Calculated properties

Task: estimate the TM result for MgPtP [P-6m2, No. 187].
Answer: density of electronic states g(E) within roughly 0.2 eV on either side of the Fermi level 0.328 states/eV per atom and mean magnitude of the group velocity on the Fermi surface 8.588 10⁵ m/s

Q: What does PBEsol+U give for BaMg6In2 [P4/mmm]?
A: The density of electronic states g(E) within roughly 0.2 eV on either side of the Fermi level is 0.438 states/eV per atom.

Task: estimate the PBEsol result for ZrTiCo<sub>2</sub> [Fm-3m, No. 225] ((111) biaxial strain, ε = -0.8%).
Answer: density of electronic states g(E) within roughly 0.2 eV on either side of the Fermi level 1.235 states/eV per atom, mean magnitude of the group velocity on the Fermi surface 3.012 10⁵ m/s, DOS spin polarization near E<sub>F</sub> -4.65 %, largest atomic spin magnetic moment 0.497 μB, strain energy 0.968 meV atom⁻¹ and average in-plane normal stress (+ tensile, − compressive) -1.227 GPa

Task: estimate the rVV10 result for nickel ditelluride [P6<sub>3</sub>/mmc, No. 194].
Answer: density of electronic states g(E) within roughly 0.2 eV on either side of the Fermi level 0.591 states/eV per atom and ΔE relative to R-3m 72.27 meV atom⁻¹